At the LDA level, BaSrRhH5 [Imm2] shows a conduction-band effective mass of 0.69 mₑ.

At the r2SCAN+rVV10 level, K2CaCeTe4 [P2/m, monoclinic] shows a conduction-band effective mass of 42.00 mₑ.